When θ-Al2O3 is calculated with rigid-ion Morse (force field), the unit cell volume is 178.6 Å³, the number of formula units Z is 4 and the volume per atom is 8.932 Å³.